Simulation summary

Al2 Mg1 Te4 (I-42m, No. 121)
functional: r2SCAN+rVV10
unit cell volume: 447.2 Å³
number of atoms in the cell: 14